Na3Te2Br [R-3c] was studied in r²SCAN+rVV10, where its formation energy equals -1.10 eV/atom. LiZnAsO4·H2O [Pna21] was studied in r²SCAN shifted to the HSE06 gap, where its refractive index at long wavelengths equals 1.61, its electronic permittivity equals 2.58, its refractive index at 589 nm equals 1.62, its birefringence at long wavelengths equals 0.019, its birefringence at 589 nm equals 0.019 and its Abbe number equals 52. TiMnCu4Al2 [P4/mmm] was studied in DFT (r2SCAN), where its bulk modulus equals 138 GPa. C13H11CuNO4 [Cc] was studied in r²SCAN+rVV10, where its electron density of states mass equals 17 m_e, its effective density of conduction states at 300 K equals 1.7e+21 per cm³, its distance to the next conduction band of its spin equals 0.00 eV, its distance to the conduction bottom of the other spin equals 0.39 eV, its hole mass equals 42 m_e and its hole density of states mass equals 11 m_e. Within r²SCAN+U, CaCoTeO6 [C2] is found to have a field gradient Vzz (Ca) of -1.95 ×10²¹ V/m², a field gradient's asymmetry (Ca) of 0.06, a quadrupole coupling size (Ca) of 1.93 MHz, a highest NQR line (Ca) of 0.412 MHz, a field gradient Vzz (Co) of -16.8 ×10²¹ V/m² and a field gradient's asymmetry (Co) of 0.04. Ca2BiMnO6 [P21/m] was studied in hybrid DFT (HSE06), where its calculated least direct gap equals 1.83 eV and its calculated band gap with spin-orbit coupling equals 1.61 eV. Cd2Zn6S5Se3 [P3m1] was studied in DFT (PBEsol), where its hole mass (harmonic mean over directions) equals 0.377 m_e, its shear modulus (Hill average) equals 25.52 GPa, its Young's modulus (Hill average) equals 67.98 GPa, its elastic constant C11 equals 102.6 GPa and its elastic constant C12 equals 50.57 GPa. Within DFT (r2SCAN), Sc2IrGa3 [P63/mmc] is found to have a reflectance (450 nm) of 46 %, a reflectance (550 nm) of 53 %, a reflectance (633 nm) of 50 % and a reflectance (650 nm) of 51 %. skutterudite cobalt triarsenide was studied in optB86b-vdW, where its isotropic shear modulus equals 87.4 GPa, its isotropic Young's modulus equals 211 GPa, its isotropic Poisson's ratio equals 0.206, its elastic constant C11 equals 255 GPa, its elastic constant C12 equals 52.2 GPa and its elastic constant C13 equals 52.2 GPa. Within r²SCAN+rVV10, TlPaCl6 [R-3] is found to have an energy above hull of 0.0 meV/atom, a cohesive energy of 4.09 eV/atom, a density of 4.25 g/cm³ and a formation energy with spin-orbit coupling of -1.945 eV/atom. Ir7Ga [Fm-3m] was studied in DFT (r2SCAN), where its shear modulus (Hill average) equals 193.0 GPa, its Young's modulus (Hill average) equals 487.5 GPa, its elastic constant C11 equals 539.1 GPa, its elastic constant C12 equals 245.1 GPa, its elastic constant C44 equals 231.5 GPa and its Poisson's ratio (Hill average) equals 0.263. Sr3MgIn3 [C2/m] was studied in DFT (r2SCAN), where its resistivity times mean free path along worst axis equals 46.6 ×10⁻¹⁶ Ω m². Within DFT (r2SCAN), LiSiB [F-43m] is found to have an energy above hull of 38 meV/atom, a cohesive energy of 4.32 eV/atom and a density of 2.45 g/cm³. Within r²SCAN with HSE06 band edges, a LaSe/α-Ga2O3(0001) Schottky junction (remark: this method failed its lab check) is found to have an electron barrier of 0.76 eV and a hole barrier of 3.86 eV. Within DFT (r2SCAN), MgGe2O5 [P-1] (absolute temperature 600 K) is found to have a cubic forces at classical thermal displacements percent of harmonic of 19, a four phonon percent of heat carrying phonons scattering of 11 and a tunnelling percent of conductivity of 19. Within DFT (r2SCAN), Zr2FeP [P21/m] is found to have a mean Bader charge (Zr) of 1.42 e, a mean Bader charge (Fe) of -1.13 e and a mean Bader charge (P) of -1.71 e. CsRbCd2Sb2 [P-3m1] was studied in r²SCAN+rVV10, where its field gradient Vzz (Cs) equals -5.76 ×10²¹ V/m², its field gradient's asymmetry (Cs) equals 0.00, its quadrupole coupling size (Cs) equals 0.477 MHz, its highest NQR line (Cs) equals 0.102 MHz, its field gradient Vzz (Rb) equals -1.35 ×10²¹ V/m² and its field gradient's asymmetry (Rb) equals 0.00. Within DFT (r2SCAN), Cs2Pt(IO3)6 [R-3] is found to have a field gradient Vzz (Cs) of 5.14 ×10²¹ V/m², a field gradient's asymmetry (Cs) of 0.00, a quadrupole coupling size (Cs) of 0.426 MHz, a highest NQR line (Cs) of 0.091 MHz, a field gradient Vzz (I) of -53.8 ×10²¹ V/m² and a field gradient's asymmetry (I) of 0.32. Within HSE03, a (100)-oriented YScSb surface [P4/nmm] (thickness t = 6.4 Å) is found to have a work function of 3.52 eV. CsLuNb6Cl18 [P-31c] was studied in DFT (r2SCAN), where its hole mass (along c) equals 1.1 m_e. Within DFT (r2SCAN), gamma-eucryptite (LiAlSiO4) [Pc] is found to have an isochoric specific heat at 298 K of 0.874 J/(g K). MgZrN2 [I41/amd] (at 600 K) was studied in DFT (r2SCAN), where its lattice thermal conductivity equals 5.9 W/(m K), its isotopically pure lattice thermal conductivity equals 5.9 W/(m K), its lattice thermal conductivity in 100 nm grains equals 3.9 W/(m K), its lattice thermal diffusivity equals 1.7 mm²/s, its isochoric heat capacity equals 3.36 MJ/(m³ K) and its heat capacity weighted anharmonic linewidth percent of frequency equals 4.2. AgAlGeS4 [I-4] was studied in DFT (r2SCAN), where its hole Frohlich coupling equals 1.52, its hole polaron binding equals 57 meV, its hole polaron mass equals 1.8 m_e and its mean longitudinal polar phonon equals 37 meV. The (11-20) face of magnesium cyanamide (MgCN2) [P63/mmc] (thickness t = 8.1 Å) was studied in DFT (r2SCAN), where its surface ionization energy equals 5.34 eV. Within r²SCAN with HSE06 band edges, Al on Nb's site in Ba2AlNbO6 [Fm-3m] is found to have an emission width at 300 K (electron capture at charge -1) of 0.60 eV. orthorhombic PdF4(110)/monoclinic V2O5(001) was studied in r²SCAN+rVV10, where its work of separation equals 0.14 J/m², its shortest distance across equals 2.38 Å and its interface dipole equals 0.27 eV. Within r²SCAN+rVV10, BaAg2BiSb [P4/nmm] is found to have a colour CIELAB (L*) of 70, a colour CIELAB (a*) of -2, a colour CIELAB (b*) of -7 and a colour CIELAB (C*) of 7. Within PET-OMat-S (machine-learned potential), CsHg2TlTe4 [I222] is found to have a formation energy of -0.36 eV/atom. A Te_i center in Zn5TeSe4 [I-4m2] (under the most favorable growth conditions for the defect) was studied in r²SCAN with HSE06 band edges (remark: further charges may be stable), where its formation energy with Fermi level at valence band top (charge +2) equals 1.95 eV and its formation energy with Fermi level at valence band top (charge +1) equals 2.56 eV. Rh2HfAl [P4/mmm] was studied in DFT (r2SCAN), where its formation energy equals -1.01 eV/atom. Heusler Fe2MnGa was studied in hybrid DFT (HSE06) (remark: not the ground state; doubtful), where its lowest optical phonon at the zone centre (negative if imaginary) equals -106.8 cm⁻¹. Within r²SCAN + SOC, holes in PtGeSe [Pca21] (remark: The undoped crystal's own electrons and holes change the coefficient by 10 μV/K or more up to 10¹⁸ per cm³ at 600 K and up to 10¹⁹ at 900 K, and the second set's often at heavier doping and lower temperature too. Those values, of which some even have their sign reversed, hang on the gap, and on giving electrons and holes the same relaxation time. r2SCAN usually makes a gap too narrow. HSE06 gives these bands a gap of 0.86 eV) is found to have a Seebeck coefficient at 600 K (doping 1e+18 per cm³) of 608 μV/K, a Seebeck coefficient at 600 K (doping 1e+19 per cm³) of 450 μV/K, a Seebeck coefficient at 600 K (doping 1e+20 per cm³) of 264 μV/K and a Seebeck coefficient at 600 K (doping 1e+21 per cm³) of 104 μV/K.